Simulation summary

cubic Ni2B (dinickel boride) [Fm-3m], (311) surface, d_slab = 8.7 Å | r2SCAN+rVV10 | density of states within about 0.2 eV of the Fermi energy: 0.412 states/eV per atom
orthorhombic Bi7 Nd3(013) surface [Immm] | r2SCAN+rVV10 | work function: 4.02 eV
K2NiF4-type Sr2MnO4, under biaxial strain of -1.2% in the (100) plane | GGA-PBEsol (remark: not the ground state) | minimum optical phonon frequency ω_min at the Γ point (imaginary modes negative): 130.4 cm^-1
tetragonal Co1 Ni1 O6 Te1 [P42nm] | HSE | electronic dielectric constant: 10.0 | refractive index (RI): 3.16 | refractive index anisotropy (Δn): 0.018 | electronic zero-frequency reflectivity R(0): 0.270 | clamped-ion polarisability: 16.2 Å³ per formula unit
TiGe2(010) on a SrMg(111) substrate | r2SCAN+rVV10 | work of separation: 1.72 J m-2 | d_min (film–substrate): 2.69 Å | work function difference (film minus the substrate): 1.44 eV
triclinic Pt1 S2 Se1 Sn1 Te1 [P1] | optB88-vdW (remark: doubtful: it includes the strain energy of another functional's geometry) | formation energy: -0.37 eV per atom
BaMgPdCd [R3m] | r²SCAN | minimum optical phonon frequency ω_min at the Γ point (imaginary modes negative): 59.20 cm^-1
trigonal Ga2 Ge1 Rh2 [P-3m1] | DFT-LDA | formation energy: -0.51 eV per atom
Sr2Ir3CuSb4 [P-4m2] | r²SCAN | bandwidth of hyperbolic dispersion: 0.00 eV | average imaginary part of the interband relative permittivity (800–2500 nm): 30
trigonal Ga4 O9 V2 [P-3c1] | Boltzmann equation in r2SCAN+U (remark: without scattering by spins) | κ_lat anisotropy ratio (max/min) at 300 K from BTE calculations using r2SCAN with a Hubbard U correction: 1.64 | lattice thermal conductivity along the least conductive direction at 300 K (BTE, r2SCAN+U): 4.78 W/(m·K) | directionally averaged κ_L at 300 K (BTE, r2SCAN+U): 5.80 W/(m·K) | average lattice thermal conductivity at 300 K for a grain size of 50 nm (r2SCAN+U): 3.9 W/(m·K)
CaAs2O6 [P-31m], As vacancy | r2SCAN with HSE06 band edges | E(0/-) - E_VBM: 2.82 eV | E_CBM - E(0/-): 2.89 eV | E(-/2-) - E_VBM: 3.84 eV | E_CBM - E(-/2-): 1.87 eV | E(2-/3-) - E_VBM: 4.00 eV | E_CBM - E(2-/3-): 1.71 eV
Zn3SeS2 [Cc], Ce on Zn's site, site 4a at 0.02 0.24 0.5, in the growth that favours it most | r2SCAN with HSE06 band edges (remark: further charges may be stable) | formation energy in the +2 charge state with the Fermi level at the valence band maximum: -0.03 eV | formation energy in the +1 charge state with the Fermi level at the valence band maximum: 0.03 eV
trigonal Cd1 Hg1 Te8 Zn6 [P3m1] | r²SCAN (remark: without LO-TO splitting) | highest-frequency Γ mode without LO–TO splitting: 198 cm^-1
R-3m NaHF2(01-12) on F-43m AlP(110) | r2SCAN+rVV10 | work of separation: 0.79 J m-2 | d_min (film–substrate): 1.81 Å | interfacial dipole shift: -2.63 eV
Ta(100) on a ScGe(111) substrate | r2SCAN+rVV10 | work of separation: 2.89 J m-2 | d_min (film–substrate): 2.50 Å | work function difference (film minus the substrate): -0.21 eV
a-TeO2, S_O | HSE (remark: this method failed its lab check; a learned potential made the glass) | CTL standard deviation across sites, (+2/+1), relative to E_VBM: 0.36 eV | CTL standard deviation across sites, (+1/0), relative to E_VBM: 0.16 eV | CTL standard deviation across sites, (0/-1), relative to E_VBM: 0.21 eV | CTL standard deviation across sites, (+2/0), relative to E_VBM: 0.23 eV
tetragonal Pb2 Pt1 [I4/mcm] | r²SCAN | bandwidth of hyperbolic dispersion: 0.00 eV | average imaginary part of the interband relative permittivity (800–2500 nm): 52
tetragonal Mg3 N4 Sr1 Ti1 [I41/a], Mg_Sr | r2SCAN with HSE06 band edges | N_unpaired (q = +1): 1 | N_unpaired (q = 0): 0.00 | N_unpaired (q = -1): 1
rhombohedral Hf2 Ir3 V1 [R-3m] | r²SCAN | average imaginary part of the interband relative permittivity (800–2500 nm): 35
tetragonal Cu2 In1 La2 [P4/mbm] | r²SCAN | B_0: 61 GPa
tetragonal Mn5 Mo1 Nb4 [P4/mmm] | r²SCAN | interband imaginary permittivity ε″ at 0.5 eV: 57 | interband imaginary permittivity ε″ at 0.75 eV: 37 | interband imaginary permittivity ε″ at 1 eV: 33 | interband imaginary permittivity ε″ at 1.25 eV: 35 | interband imaginary permittivity ε″ at 1.5 eV: 38 | interband imaginary permittivity ε″ at 2 eV: 33
monoclinic Au1 Br2 H1 Rb4 [P2/m] | r2SCAN+rVV10 | m*_h,b: 4.2 mₑ | effective mass of holes at 17° to the c-axis: 32 mₑ
tetragonal Ba3 O12 Sr1 Ti4 [I4mm] | r²SCAN | ε_STH − ε_VBM: 0.86 eV | hole self-trapping energy: 0.24 eV
trigonal Al1 Cl6 K1 Mg1 [P-31c] | r2SCAN+rVV10 | formation energy: -2.09 eV per atom
hexagonal B1 Ge3 Nb5 [P63/mcm] | r²SCAN | largest phonon frequency in the Brillouin zone: 591 cm^-1 | mean phonon frequency: 228 cm^-1 | Debye temperature Θ_D based on the mean phonon frequency ⟨ω⟩: 438 K | width of the widest forbidden frequency range between phonon bands: 157 cm^-1 | ZPVE: 42.5 meV per atom | specific isochoric heat capacity c_v at T = 298 K: 0.288 J/(g K)
monoclinic Cl5 Li1 Mg1 Pb1 [C2/c] | r2SCAN+rVV10 | ⟨V_Bader⟩(Li): 3.4 Å3 | ⟨V_Bader⟩(Pb): 24.9 Å3 | ⟨V_Bader⟩(Mg): 5.5 Å3 | ⟨V_Bader⟩(Cl): 30.8 Å3
GeNb2O6 [Cc], electrons | r2SCAN with spin–orbit coupling | thermopower S with 1e+18 carriers/cm³ at 600 K: -767 μV/K | thermopower S with 1e+19 carriers/cm³ at 600 K: -569 μV/K | thermopower S with 1e+20 carriers/cm³ at 600 K: -370 μV/K | thermopower S with 1e+21 carriers/cm³ at 600 K: -171 μV/K
rhombohedral Fe1 La1 Ni2 [R-3m] | r²SCAN | magnetization M: 0.00 Bohr magnetons per atom
monoclinic Be1 F6 Hg1 Rb1 [C2] | HSE | calculated minimum vertical gap between the valence and conduction bands: 2.05 eV | bandgap calculated with spin–orbit coupling (SOC): 1.92 eV
WCoB [Pnma] | HSE06 with spin–orbit coupling | relaxation-time-normalized electrical conductivity of the undoped crystal parallel to the c axis at 300 K: 72 ×10¹⁸ per Ω m s | relaxation-time-normalized electrical conductivity of the undoped crystal parallel to the c axis at 600 K: 73 ×10¹⁸ per Ω m s | relaxation-time-normalized electrical conductivity of the undoped crystal parallel to the c axis at 900 K: 75 ×10¹⁸ per Ω m s
monoclinic F5 Mg1 Mo1 [C2/c], Ca_Mg, 1-in-4 replacement | PBEsol+DMFT (remark: not the ground state) | max. long-lived d moment (PM state): 2.874 μ_B | largest instantaneous d-shell magnetic moment: 2.966 μ_B
orthorhombic Hg3 K3 Rb3 Se2 Te1 [Imm2] | GGA-PBEsol | calculated VBM–CBM gap: 1.83 eV